Compound	Symmetry	Case	Functional	Result
TaZrMg2N4	Imma	Imma order with 46% unlike pairs	DFT-PBEsol	N(E) within ~0.4 eV of E_F 0.210 states/eV per atom; relative energy E_rel (reference: P2/m ordering) -5.079 meV/atom
Ni5Co7	Pmm2	-	N12	N(E) within ~0.4 eV of E_F 1.223 states/eV per atom; spin polarization near E_F -62.80 %; max. atomic spin moment m_s 1.574 Bohr magnetons
Ni7AgIn4	Imm2	-	DFT-PBEsol	N(E) within ~0.4 eV of E_F 0.709 states/eV per atom
Si2GeC	P-4m2	-	LAK	N(E) within ~0.4 eV of E_F 0.097 states/eV per atom
PdScY	P31m	neutral scandium monovacancy, 27-atom cell	DFT-HSE06	N(E) within ~0.4 eV of E_F 0.823 states/eV per atom
Au3Y2Ca	P4/mmm	-	optB88-vdW	N(E) within ~0.4 eV of E_F 0.628 states/eV per atom
InZnLa	P63mc	cadmium dopant on a zinc site, 1 in 8	DFT-HSE06	N(E) within ~0.4 eV of E_F 0.187 states/eV per atom
SnPt2U	P63/mmc	-	DFT-r2SCAN	N(E) within ~0.4 eV of E_F 0.904 states/eV per atom; spin polarization near E_F 32.46 %; max. atomic spin moment m_s 2.013 Bohr magnetons